Simulation summary

Within HSE06, double perovskite Ba2ZnMoO6 is found to have a computed direct band gap of 3.67 eV.